Computed values

- La2Zn2O5 in Pnma, hydrogen at an interstitial site, in the growth that favours it most: r²SCAN with HSE06 band edges defect formation energy with EF halfway between the VBM and CBM 1.20 eV
- Ta6WRu3 in P21/m: DFT (r2SCAN) ΔHf -0.33 eV atom⁻¹
- BaMg9In2 in I41/amd: DFT (r2SCAN) ΔHf -0.16 eV atom⁻¹
- InO(OH) in P213: DFT (r2SCAN) elastic stiffness constant C11 262 GPa, elastic stiffness constant C12 102 GPa, elastic stiffness constant C44 73.9 GPa
- CdAsP in Pna21: hybrid DFT (HSE06) computed min. direct gap 1.90 eV
- NaGeSbO5 in C2/c, substitutional aluminum on the germanium site, 1 in 6: DFT (PBEsol) total spin magnetic moment of the cell 0.940 Bohr magnetons, maximum site-projected spin moment 0.111 Bohr magnetons
- Cr2GaC(10-10) in P63/mmc, Ga (out of Cr2Ga) termination above 2 Cr (out of Cr2Ga) and 2 C: DFT (r2SCAN) outward displacement of the outermost Ga atoms relative to the slab centre -0.20 Å
- SrPt2As2 in Pbcn, temperature: 300: derived from AMSET without the carriers' screening of phonons (r²SCAN's bands fitted to HSE06's, with spin-orbit coupling), and from the phonons' Boltzmann equation (r²SCAN) ZT_max (n-type, T = 600 K, κph scaled from 300 K) 0.38
- chalcopyrite GaAlP2: DFT (PBEsol) relative permittivity εr (electronic contribution, averaged over directions) 9.385, long-wavelength refractive index n∞ averaged over polarisation directions 3.063
- MnVSe3 in P21/m: HSE12s net spin moment 0.00 Bohr magnetons per atom
- AgCu2TaTe4 in P-42m, temperature: 300: DFT (r2SCAN) r2SCAN-BTE phonon thermal conductivity at 300 K, maximised over all directions 3.87 W/m·K, isotropic average of the lattice thermal conductivity tensor at 300 K without isotopic disorder (phonon Boltzmann equation, r2SCAN meta-GGA) 3.43 W/m·K, Γ_4ph/Γ_total of heat-carrying phonons at 300 K (r2SCAN, BTE) 10.6 %, κ-weighted median phonon MFP (r2SCAN, BTE, 300 K) 90.5 nm, κL along a at 300 K (BTE, r2SCAN) 3.87 W/m·K, BTE-calculated b-direction phonon thermal conductivity κph at 300 K in r2SCAN 3.87 W/m·K
- La3Bi2Se in P-3m1: r²SCAN+rVV10 elastic stiffness constant C11 101 GPa, elastic stiffness constant C12 31.2 GPa, elastic stiffness constant C13 45.8 GPa, elastic stiffness constant C33 85.0 GPa, elastic stiffness constant C44 50.7 GPa, elastic stiffness constant C14 20.6 GPa
- AgAlS2 in P3m1, substitutional bismuth on the silver site, 1 in 9: DD-r²SCANH computed highest occupied to lowest unoccupied eigenvalue gap 1.192 eV, total spin magnetic moment of the cell 2 Bohr magnetons, maximum site-projected spin moment 0.415 Bohr magnetons
- V2CrMn in P4/mmm: DFT (r2SCAN) Fermi-level density of states 0.54 per eV per atom
- Ba3Mn2PtO9 in R-3m: r²SCAN+U me* in the ab plane 2.1 m_0, electron effective mass along [001] 14 m_0
- Ba2CaWO6 in I4/m, substitutional lanthanum on the barium site: r²SCAN with HSE06 band edges (remark: further charges may be stable) free-to-bound emission linewidth at 300 K (hole capture in charge state 0) 0.65 eV
- Eu2SeTe in Pmmn: PET-OMat-S (machine-learned potential) B0 38 GPa
- VMnGa in I4mm, -1.5% uniaxial strain along [001]: PET-OMat-S (machine-learned potential) strain energy per atom 1.237 meV per atom, σ (uniaxial, tension positive) -2.016 GPa
- Mn3Pt12Ga in Im-3m: DFT (r2SCAN) net spin moment 0.87 Bohr magnetons per atom
- Sc2Cu2Zn3 in C2/m: DFT (r2SCAN) B0 100 GPa
- TaAu3 in P4/nmm: DFT (PBEsol) frequency of the lowest Γ-point optical mode (negative values denote imaginary frequencies) 52.04 1/cm
- Ca3Mo2O7(100) in Cc, O termination above Ca: r²SCAN+U avg. surface energy γs 0.91 J/m2, mean direction-averaged surface stress (tensile positive) 0.6 N/m
- Zr4C3N in Pm-3m: DFT (r2SCAN) plasma energy ħω_p 4.7 eV, r.m.s. band velocity at the Fermi level 0.77 ×10⁶ m/s, DOS at EF summed over both spin channels 0.18 per eV per atom, λe-ph 0.37, transport electron-phonon coupling constant 0.44, phonon energy ħω where cumulative λtr(ω) reaches λtr/2 56 meV
- film of cubic TaIr3(110) on 2H delafossite AgAlO2(10-10): r²SCAN+rVV10 closest atomic contact across the interface 1.94 Å, interface dipole -0.56 eV
- Ni8GaGe2 in C2/m: DFT (r2SCAN) first-neighbor distance r(Ni–Ge) 2.31 Å, first-neighbor distance r(Ni–Ga) 2.43 Å
- InGa3Al in C2/m: DFT (r2SCAN) ⟨q_Bader⟩(In) 0.19 e, ⟨q_Bader⟩(Ga) -0.34 e, ⟨q_Bader⟩(Al) 0.83 e
- TiNb2Ge2 in P4/mbm: PET-OMat-S (machine-learned potential) V/N 16.7 A^3/atom
- Cu5Li4 in I4/mmm: GAM ΔHf 0.12 eV atom⁻¹
- Hf2ZrNi9 in P4/mmm: DFT (r2SCAN) first-neighbor distance r(Hf–Ni) 2.61 Å, shortest Ni–Ni bond length 2.61 Å, first-neighbor distance r(Zr–Ni) 2.62 Å
- AuAsS in Pca21: r²SCAN+rVV10 ΔHf -0.10 eV atom⁻¹
- MgNiF4 in Cmmm: r²SCAN+U G-modulus 49.1 GPa, modulus of elasticity in tension 129 GPa, Poisson's ratio 0.31, theoretical density 4.00 g cm⁻³, inverse volume compressibility 114 GPa, A^U 1.7
- MnGa2O4 in C2/m, (110) surface, 11.5 Å film: DFT (PBEsol) (remark: not the ground state) net spin moment 0.71 Bohr magnetons per atom